Simulation summary

Formula	Space group	System	Theory	Remark	Dissociative chemisorption energy of H2 with fragments on neighbouring sites at the r²SCAN level [eV]
Eu2ZnSn3	P63/mmc	(10-14) slab	DFT-r2SCAN	on (10−14), next to Eu, Sn and Zn	-0.38